{"compound": "NaBiTe2", "space_group": "R-3m", "method": "PET-MAD-S 1.6 (machine-learned potential)", "volume of the conventional unit cell (hexagonal axes) [Å³]": 397.2, "number of atoms in the cell": 12}
{"compound": "Fe3Ni4Ga", "space_group": "No. 123", "method": "HISS", "remark": "doubtful: it relaxed to a cell whose proportions differ from the given one's by over 8%", "conventional cell volume (Z = 1) [Å³]": 95.50, "volume per atom [Å³]": 11.94}
{"compound": "Li2CoF4", "space_group": "C2/m", "method": "r2SCAN+U", "conventional cell volume (Z = 4) [Å³]": 290.1, "volume per atom [Å³]": 10.36}
{"compound": "BaTl2", "space_group": "No. 194", "method": "DFT-PBEsol", "conventional cell volume (6 atoms) [Å³]": 197.6}
{"compound": "InVCSn", "space_group": "No. 156", "method": "PET-OMat-S (machine-learned potential)", "cell volume V (Z = 1) [Å³]": 81.00}
{"compound": "Li2MgCdBi2", "space_group": "No. 115", "method": "MACE-MPA-0+D3(BJ) (machine-learned potential)", "conventional cell volume (6 atoms) [Å³]": 151.5, "volume per atom [Å³]": 25.25}
{"compound": "Ta3CN2", "space_group": "No. 187", "method": "PET-OMat-S (machine-learned potential)", "unit cell volume (6 atoms) [Å³]": 66.79}
{"compound": "Li2CaPuF8", "space_group": "I-4", "method": "r2SCAN+U", "volume of the unit cell (Z = 2) [Å³]": 294.0}
{"compound": "Sc2Mn2Ni3Ru", "space_group": "Fmmm", "method": "hybrid DFT (HSE06)", "conventional cell volume [Å³]": 470.6, "number of atoms in the cell": 32}
{"compound": "Ga5PSb4", "space_group": "No. 123", "method": "PET-OMAD-S (machine-learned potential)", "remark": "doubtful: it relaxed to a cell whose proportions differ from the given one's by over 8%", "cell volume V [Å³]": 213.7, "number of formula units Z": 1, "volume per atom [Å³]": 21.37}
{"compound": "MoAg", "space_group": "No. 166", "method": "EAM (force field)", "cell volume V (hexagonal axes) [Å³]": 104.4, "number of atoms in the cell": 6}
{"compound": "Ba2MgS2Br2", "space_group": "No. 139", "method": "DFT (LDA)", "unit cell volume (14 atoms) [Å³]": 384.1}
{"compound": "Cu3AuN", "space_group": "No. 221", "method": "hybrid DFT (HSE06)", "volume of the unit cell [Å³]": 60.47, "number of atoms in the cell": 5}
{"compound": "HfTi2Se6", "space_group": "No. 148", "method": "r2SCAN+D3(BJ)-ATM", "unit cell volume (hexagonal axes) [Å³]": 626.7, "number of formula units Z": 3}
{"compound": "Mo2Ru5", "space_group": "No. 166", "method": "DFT (r2SCAN)", "unit cell volume (hexagonal axes, Z = 3) [Å³]": 297.4, "volume per atom [Å³]": 14.16}
{"compound": "Sr2MnSnO6", "space_group": "No. 87", "method": "DFT-PBEsol", "volume of the conventional unit cell (20 atoms) [Å³]": 239.4}
{"compound": "Sc2SbBi", "space_group": "No. 194", "method": "hybrid DFT (HSE06)", "unit cell volume (Z = 2) [Å³]": 210.7, "volume per atom [Å³]": 26.33}
{"compound": "Y5PdAu4Ga30", "space_group": "No. 83", "method": "DFT (r2SCAN)", "unit cell volume [Å³]": 758.8, "number of formula units Z": 1}
{"compound": "C12Cl8N4S2", "space_group": "No. 12", "method": "r2SCAN+D3(BJ)", "volume of the conventional unit cell [Å³]": 868.2, "number of atoms in the cell": 52}
{"compound": "HfIn2Sn", "space_group": "I-4m2", "method": "PET-OMat-S (machine-learned potential)", "unit cell volume (8 atoms) [Å³]": 184.9}
{"compound": "Cu2GaAlSe4", "space_group": "No. 39", "method": "DFT-PBEsol", "volume of the conventional unit cell [Å³]": 693.6, "number of formula units Z": 4}
{"compound": "Sc2GaAl3", "space_group": "No. 25", "method": "GAM", "cell volume (6 atoms) [Å³]": 104.4, "volume per atom [Å³]": 17.40}
{"compound": "PbSiGe2", "space_group": "No. 115", "method": "DFT-PBEsol", "cell volume V [Å³]": 103.4, "number of formula units Z": 1}
{"compound": "SnP2S6", "space_group": "No. 5", "method": "HSE06+D3", "volume of the unit cell (Z = 2) [Å³]": 390.1}
{"compound": "Ta10NiPt", "space_group": "No. 12", "method": "SG4", "cell volume [Å³]": 404.9, "number of formula units Z": 2, "volume per atom [Å³]": 16.87}
{"compound": "scheelite-type yttrium orthovanadate", "space_group": "No. 88", "method": "DFT-PBEsol", "unit cell volume (Z = 4) [Å³]": 279.2}
{"compound": "AcTh3N5", "space_group": "No. 156", "method": "DFT (r2SCAN)", "volume of the unit cell [Å³]": 167.1, "number of formula units Z": 1}
{"compound": "TaNbP2", "space_group": "No. 44", "method": "WC", "cell volume [Å³]": 124.8, "number of formula units Z": 2}
{"compound": "Mg3Pt2AuIn3", "space_group": "P-62m", "method": "DFT (r2SCAN)", "unit-cell volume [Å³]": 172.6, "number of atoms in the cell": 9}
{"compound": "aluminum arsenide", "method": "DFT-PBE", "volume of the unit cell (Z = 4) [Å³]": 188.7}
{"compound": "LiCoC2O6", "space_group": "No. 148", "method": "DFT (r2SCAN)", "cell volume (hexagonal axes) [Å³]": 255.2, "number of formula units Z": 3, "volume per atom [Å³]": 8.505}
{"compound": "CaAu2In", "space_group": "No. 194", "method": "DFT (r2SCAN)", "cell volume V (Z = 2) [Å³]": 177.5, "volume per atom [Å³]": 22.18}